Within r2SCAN, ZrO2 (Pca21) is found to have a maximum first-shell O–neighbour separation r_max of 2.268 Å.
Within r2SCAN, CuF2O3W (No. 11) (16 GPa) is found to have a maximum first-shell O–neighbour separation r_max of 1.875 Å and a volumetric strain of -13.09 %.